DFT results

Y₂CoNiZn (Imm2)
functional: DFT (r2SCAN)
orbital-resolved DOS at E_F for Y 4d (eV⁻¹ per Y atom): 0.59
orbital-resolved DOS at E_F for Co 3d (eV⁻¹ per Co atom): 0.51
orbital-resolved DOS at E_F for Ni 3d (eV⁻¹ per Ni atom): 0.28
orbital-resolved DOS at E_F for Zn 3d (eV⁻¹ per Zn atom): 0.009

Dy₂RhSi₃ (P6₃/mmc)
functional: DFT (r2SCAN)
orbital-resolved DOS at E_F for Dy 5d (eV⁻¹ per Dy atom): 0.33
orbital-resolved DOS at E_F for Rh 4d (eV⁻¹ per Rh atom): 0.28
orbital-resolved DOS at E_F for Si 3p (eV⁻¹ per Si atom): 0.15

Y₈MgAg₂ (C2/m)
functional: DFT (r2SCAN)
orbital-resolved DOS at E_F for Y 4d (eV⁻¹ per Y atom): 0.76
orbital-resolved DOS at E_F for Ag 4d (eV⁻¹ per Ag atom): 0.045

LaAuSe (P4/nmm)
functional: r2SCAN+rVV10
orbital-resolved DOS at E_F for La 5d (eV⁻¹ per La atom): 0.28
orbital-resolved DOS at E_F for La 4f (eV⁻¹ per La atom): 0.017
orbital-resolved DOS at E_F for Au 5d (eV⁻¹ per Au atom): 0.082
orbital-resolved DOS at E_F for Se 4p (eV⁻¹ per Se atom): 0.009

Ti₆PdPt (Pm-3)
functional: DFT (r2SCAN)
orbital-resolved DOS at E_F for Ti 3d (eV⁻¹ per Ti atom): 0.85
orbital-resolved DOS at E_F for Pd 4d (eV⁻¹ per Pd atom): 0.15
orbital-resolved DOS at E_F for Pt 5d (eV⁻¹ per Pt atom): 0.16

Bi₂CrS₄ (C2/m)
functional: DFT (r2SCAN)
orbital-resolved DOS at E_F for Bi 6s (eV⁻¹ per Bi atom): 0.003
orbital-resolved DOS at E_F for Bi 6p (eV⁻¹ per Bi atom): 0.049
orbital-resolved DOS at E_F for Cr 3d (eV⁻¹ per Cr atom): 0.25
orbital-resolved DOS at E_F for S 3p (eV⁻¹ per S atom): 0.032

HfNb3 (Immm)
functional: DFT (r2SCAN)
orbital-resolved DOS at E_F for Hf 5d (eV⁻¹ per Hf atom): 1.05
orbital-resolved DOS at E_F for Nb 4d (eV⁻¹ per Nb atom): 1.26

Hf5FeSb2 (I4/mcm)
functional: DFT (r2SCAN)
orbital-resolved DOS at E_F for Hf 5d (eV⁻¹ per Hf atom): 0.87
orbital-resolved DOS at E_F for Fe 3d (eV⁻¹ per Fe atom): 0.79
orbital-resolved DOS at E_F for Sb 5s (eV⁻¹ per Sb atom): 0.013
orbital-resolved DOS at E_F for Sb 5p (eV⁻¹ per Sb atom): 0.089

FeRh₅Zn₄ (P4/mmm)
functional: DFT (r2SCAN)
orbital-resolved DOS at E_F for Fe 3d (eV⁻¹ per Fe atom): 0.16
orbital-resolved DOS at E_F for Rh 4d (eV⁻¹ per Rh atom): 0.49
orbital-resolved DOS at E_F for Zn 3d (eV⁻¹ per Zn atom): 0.019

Mn₂GaN (P6₃/mmc)
functional: DFT (r2SCAN)
orbital-resolved DOS at E_F for Mn 3d (eV⁻¹ per Mn atom): 0.53
orbital-resolved DOS at E_F for Ga 4s (eV⁻¹ per Ga atom): 0.095
orbital-resolved DOS at E_F for Ga 4p (eV⁻¹ per Ga atom): 0.26
orbital-resolved DOS at E_F for N 2p (eV⁻¹ per N atom): 0.18

B2 ZrRu (Pm-3m)
functional: DFT (r2SCAN)
orbital-resolved DOS at E_F for Zr 4d (eV⁻¹ per Zr atom): 0.23
orbital-resolved DOS at E_F for Ru 4d (eV⁻¹ per Ru atom): 0.15

La₆CuAl (I4/mmm)
functional: DFT (r2SCAN)
orbital-resolved DOS at E_F for La 5d (eV⁻¹ per La atom): 1.00
orbital-resolved DOS at E_F for La 4f (eV⁻¹ per La atom): 0.11
orbital-resolved DOS at E_F for Cu 3d (eV⁻¹ per Cu atom): 0.18
orbital-resolved DOS at E_F for Al 3p (eV⁻¹ per Al atom): 0.45